Simulation summary

At the HSE06 level, ordered Rb$_3$As$_{0.5}$P$_{0.5}$ (P$\bar{6}$m2) shows a computed band-gap energy of 0.44 eV.
According to HSE06, cesium lithium scandium arsenide (Cs$_2$LiScAs$_2$) (Ibam) has a computed lowest direct bandgap of 1.96 eV and a computed E$_g$ (with SOC) of 1.73 eV.
At the r2SCAN level, Ga4Al2Sn (P-1) shows an electronic DOS at the Fermi energy of 0.37 per eV per atom.
According to r2SCAN, scandium nickel antimonide (Sc$_6$NiSb$_2$) (P$\bar{6}$2m) has a net magnetic moment μ of 0.48 μB/atom.
According to r2SCAN, CsRbSrF4 (I4mm) has an electron effective mass in the ab plane of 0.49 m0 and an electron m* (∥ c) of 0.59 m0.
At the r2SCAN level, the (10-11) surface of CeNi2Al3 (P6/mmm) (ending in half a plane of Al over Ni) shows a mean in-plane tensile surface stress of 0.6 N/m.
At the r2SCAN level, As in place of Si at the interface of C49-TiSi2(131) on Si(111) (1.3×10¹⁴ per cm²) (remark: an idealized interface; this method failed its lab check) shows a Δφ$_{Bn}$, doped minus clean interface of -0.17 eV.
At the r2SCAN+rVV10 level, Im-3m Fe(110) on I-42d CuInTe2(110) (remark: this method failed a lab check: work of separation) shows an interfacial work of separation of 1.98 J/m^2.
At the r2SCAN level, the Ti-Au-Ga compound TiAuGa (F$\bar{4}$3m) (on the lattice of HfAuGa) shows a computed band-gap energy of 0.66 eV.
According to WC, a (111)-oriented surface of Mn-Rh compound Mn$_3$Rh (Pm$\bar{3}$m) (8.2 Å film) (remark: doubtful: it includes the strain energy of another functional's geometry) has a surface formation energy of 2.77 J/m^2.
At the r2SCAN level, the Cu-Ag-In compound CuAg$_{12}$In$_3$ (P4/mmm) shows a CIE 1976 lightness of 93, a CIE a* of -2, a color parameter b* of 13 and a chroma C* of 13.
At the HSE06 level, NaAg2UCl8 (P-1) shows a computed band-gap energy of 1.91 eV.
According to r2SCAN, CaTi2SnO6 (Amm2) has a 1D u$_{rms}$(Ca) at 0 K of 0.049 Å, a 1D u$_{rms}$(Ti) at 0 K of 0.039 Å, a 1D u$_{rms}$(Sn) at 0 K of 0.037 Å and a 1D u$_{rms}$(O) at 0 K of 0.059 Å.
According to LDA, lanthanum platinum phosphide (LaPt$_3$P) (P4mm) has a DOS within ~0.2 eV of E$_F$ of 0.539 states/eV per atom.
According to HSE06 + spin-orbit coupling, p-type carriers in calcium tungsten oxide (Ca$_2$WO$_5$) (P2$_1$/c) has a maximum PF/τ at 300 K of 6.9 ×10¹⁰ W/(m K² s), a maximum PF/τ at 600 K of 9.3 ×10¹⁰ W/(m K² s) and a maximum PF/τ at 900 K of 11 ×10¹⁰ W/(m K² s).
At the HSE06 level, Ga2TeSe2 (Cc) shows a computed lowest direct bandgap of 2.12 eV, a computed E$_g$ (with SOC) of 2.01 eV and a computed E$_g$^dir (with SOC) of 2.01 eV.